DFT results

Al2CoTi (P4/mmm, No. 123) / EAM (force field) / min. optical phonon freq. at Γ (imag. as negative): 153.1 cm^-1